Calculated properties

At the r2SCAN meta-GGA level, Pd4Sn3 (I4/mmm) shows an electrons per atom (filled shells, Pd 4d) of 9.4, a band centre from the Fermi level (filled shells, Pd 4d) of -3.30 eV, an electrons per atom (filled shells, Sn 5s) of 1.4, a band centre from the Fermi level (filled shells, Sn 5s) of -7.71 eV, an electrons per atom (filled shells, Sn 5p) of 2.5 and a band centre from the Fermi level (filled shells, Sn 5p) of -4.04 eV.
According to r2SCAN meta-GGA, La2NiPd4Sb3 (P-4m2) has an electrons per atom (filled shells, La 5d) of 2.1, a band centre from the Fermi level (filled shells, La 5d) of -2.36 eV, an electrons per atom (filled shells, La 4f) of 0.2, a band centre from the Fermi level (filled shells, La 4f) of -1.76 eV, an electrons per atom (filled shells, Ni 3d) of 8.8 and a band centre from the Fermi level (filled shells, Ni 3d) of -1.41 eV.
At the r2SCAN+rVV10 level, Ba2Cu2SbAs (P-6m2) shows an electrons per atom (filled shells, Sb 5p) of 4.7, a band centre from the Fermi level (filled shells, Sb 5p) of -2.60 eV, an electrons per atom (filled shells, As 4s) of 1.8, a band centre from the Fermi level (filled shells, As 4s) of -10.81 eV, an electrons per atom (filled shells, As 4p) of 4.7 and a band centre from the Fermi level (filled shells, As 4p) of -2.82 eV.
According to r2SCAN meta-GGA, RbAlF4 (rubidium tetrafluoroaluminate) (I4/mcm) has an electrons per atom (filled shells, Rb 4p) of 6.0, a band centre from the valence band top (filled shells, Rb 4p) of -6.58 eV, an electrons per atom (filled shells, Al 3p) of 0.5, a band centre from the valence band top (filled shells, Al 3p) of -3.57 eV, an electrons per atom (filled shells, F 2p) of 5.7 and a band centre from the valence band top (filled shells, F 2p) of -1.70 eV.
According to r2SCAN meta-GGA, CaCuIn (Pnma) has an electrons per atom (filled shells, Cu 3d) of 9.8, a band centre from the Fermi level (filled shells, Cu 3d) of -3.04 eV, an electrons per atom (filled shells, In 5s) of 1.5, a band centre from the Fermi level (filled shells, In 5s) of -5.57 eV, an electrons per atom (filled shells, In 5p) of 2.9 and a band centre from the Fermi level (filled shells, In 5p) of -2.15 eV.
According to r2SCAN meta-GGA, KPt6AgB2 (P6/mmm) has an electrons per atom (filled shells, K 3p) of 6.0, a band centre from the Fermi level (filled shells, K 3p) of -13.65 eV, an electrons per atom (filled shells, Pt 5d) of 8.9, a band centre from the Fermi level (filled shells, Pt 5d) of -3.33 eV, an electrons per atom (filled shells, Ag 4d) of 9.9 and a band centre from the Fermi level (filled shells, Ag 4d) of -4.05 eV.
At the r2SCAN meta-GGA level, DyAsS (Pnma) shows an electrons per atom (filled shells, Dy 5d) of 2.0, an electrons per atom (filled shells, As 4s) of 1.7, a band centre from the Fermi level (filled shells, As 4s) of -10.96 eV, an electrons per atom (filled shells, As 4p) of 3.4, an electrons per atom (filled shells, S 3p) of 4.7 and a band centre from the Fermi level (filled shells, S 3p) of -3.34 eV.
At the r2SCAN meta-GGA level, Ti4Rh5Al (P4/mmm) shows an electrons per atom (filled shells, Ti 3d) of 2.7, a band centre from the Fermi level (filled shells, Ti 3d) of -2.65 eV, an electrons per atom (filled shells, Rh 4d) of 8.3, a band centre from the Fermi level (filled shells, Rh 4d) of -3.46 eV, an electrons per atom (filled shells, Al 3p) of 2.2 and a band centre from the Fermi level (filled shells, Al 3p) of -4.32 eV.